| Crystal | Symmetry | Method | Result |
|---|---|---|---|
| Rb3Pa2NpTe6 | #12 | r2SCAN+rVV10 | N(EF) including spin-orbit coupling 0.40 per eV per atom |
| SrCa2Pd8Pt | #166 | DFT-r2SCAN | N(EF) including spin-orbit coupling 0.66 per eV per atom |
| ScNiPtZn | #119 | DFT-r2SCAN | N(EF) including spin-orbit coupling 0.34 per eV per atom; spin-orbit-corrected cohesive energy E_coh 4.52 eV/atom |
| Y9Pt13 | C2/m | DFT-r2SCAN | N(EF) including spin-orbit coupling 0.37 per eV per atom; spin-orbit-corrected cohesive energy E_coh 5.89 eV/atom |